DFT results

Gd$_5$CoSb$_2$ [Pnma, orthorhombic], 155Gd Mössbauer spectrum; r²SCAN+rVV10; mean IS (vs. SmPd$_3$ source) 0.34 mm/s